## CrAsO4 (P21/c)
r²SCAN+U+rVV10 results
ρ: 5.58 g/cc
energy relative to competing phases: -71 meV atom⁻¹

## LaB6 (Pm-3m)
r²SCAN results
ρ: 4.73 g/cc
energy relative to competing phases: -183 meV atom⁻¹
energy of cohesion: 6.50 eV/atom
N(E$_{F}$): 0.11 per eV per atom
measured: density = 4.7 g/cm³, cohesive energy = 6.249 eV per atom (atomisation enthalpy at 298 K, laser-induced fluorescence)